Calculated properties

thallium tantalum selenide (I-43m, no. 217) by DFT (PBEsol) → lowest Γ-point phonon frequency excluding acoustic modes (imaginary reported as negative) 27.11 cm-1
D022 titanium trialuminide, (001)-plane biaxial strain: +1.5% by DFT (PBEsol) → lowest Γ-point phonon frequency excluding acoustic modes (imaginary reported as negative) 198.3 cm-1, phonon-limited basal-plane resistivity at 300 K 11.57 uOhm cm, ρc (phonon-limited, 300 K) 11.91 uOhm cm, electron-phonon coupling constant λ 0.178, electronic MFP λe (T = 300 K) 13.24 nm; vs measured: TiAl3 (I4/mmm): resistivity = 20 μΩ cm (film, approximate value)
WTaAl2 (P4/mmm, no. 123) by r2SCAN meta-GGA → lowest Γ-point phonon frequency excluding acoustic modes (imaginary reported as negative) 80.21 cm-1
zinc-blende beryllium sulfide, uniaxial strain ∥ [111]: +2.4% by DFT (PBEsol) → lowest Γ-point phonon frequency excluding acoustic modes (imaginary reported as negative) 548.7 cm-1, lattice thermal conductivity at 300 K, averaged over x, y and z 152.8 W/m-K, κL perpendicular to c at 300 K 157.6 W/m-K, c-axis κ_lat at 300 K 143.2 W/m-K, lattice thermal conductivity (κxx + κyy + κzz)/3 at 300 K with one isotope per element 166.3 W/m-K
gold(I) sulfide (Pn-3m, no. 224) by DFT (PBEsol) → lowest Γ-point phonon frequency excluding acoustic modes (imaginary reported as negative) 18.20 cm-1
Al2YScO6 (P3m1, no. 156) by MACE-MPA-0 (machine-learned potential) → lowest Γ-point phonon frequency excluding acoustic modes (imaginary reported as negative) -163.9 cm-1
3C-SiC (F-43m), +1.6% uniaxial strain along [110] by DFT (PBEsol) → lowest Γ-point phonon frequency excluding acoustic modes (imaginary reported as negative) 769.7 cm-1
Al3PAs2 (P3m1, no. 156), (10-10)-plane biaxial strain: +1% by DFT (PBEsol) → lowest Γ-point phonon frequency excluding acoustic modes (imaginary reported as negative) 65.72 cm-1, lattice thermal conductivity at 300 K, averaged over x, y and z 45.34 W/m-K, κL perpendicular to c at 300 K 50.37 W/m-K, c-axis κ_lat at 300 K 35.28 W/m-K, lattice thermal conductivity (κxx + κyy + κzz)/3 at 300 K with one isotope per element 45.34 W/m-K
Ta2CuAl5 (P4/mmm, no. 123) by DFT (PBEsol) → lowest Γ-point phonon frequency excluding acoustic modes (imaginary reported as negative) 38.59 cm-1
Li2Ag (P6/mmm) by DFT (PBEsol) → lowest Γ-point phonon frequency excluding acoustic modes (imaginary reported as negative) -75.44 cm-1
wurtzite ZnS (P63mc), +0.75% biaxial strain in the (0001) plane by Stillinger-Weber (force field) → lowest Γ-point phonon frequency excluding acoustic modes (imaginary reported as negative) 85.94 cm-1
WCo2Ag (P4/mmm) by DFT (PBEsol) → lowest Γ-point phonon frequency excluding acoustic modes (imaginary reported as negative) 63.63 cm-1